First-principles data

r²SCAN, from the optical spectrum predicts that Sn6ON7 (#160) has an intraband plasma energy ħω_p of 2.96 eV. r²SCAN, from the optical spectrum gives PtSc4Ge3 (#25) an intraband plasma energy ħω_p of 2.99 eV. r²SCAN, from the optical spectrum predicts that PtRb2Sb (#63) has an intraband plasma energy ħω_p of 1.89 eV. r²SCAN, from the optical spectrum gives GaTa4C3 (#194) (wavelength: 633, thickness: 10) an intraband plasma energy ħω_p of 4.01 eV. r²SCAN, from the optical spectrum gives Th4Pr3N7 (#146) an intraband plasma energy ħω_p of 4.48 eV. r²SCAN, from the optical spectrum predicts that Y4BSe3 (#65) has an intraband plasma energy ħω_p of 3.44 eV. r²SCAN, from the optical spectrum gives antiperovskite Ca3GeN an intraband plasma energy ħω_p of 2.92 eV. r²SCAN, from the optical spectrum gives VGe2 (P6222) an intraband plasma energy ħω_p of 2.78 eV. r²SCAN, from the optical spectrum gives Ca4BiO3 (P63/mmc) an intraband plasma energy ħω_p of 3.46 eV. r²SCAN, from the optical spectrum predicts that BaIr2B2 (I4/mmm) has an intraband plasma energy ħω_p of 3.24 eV. r²SCAN, from the optical spectrum predicts that NiAs-type scandium monotelluride (#194) (wavelength: 633, thickness: 10) has an intraband plasma energy ħω_p of 3.13 eV. r²SCAN, from the optical spectrum gives La8Ge5Te (#82) an intraband plasma energy ħω_p of 1.55 eV. r²SCAN, from the optical spectrum gives MoNbB (#63) an intraband plasma energy ħω_p of 4.55 eV.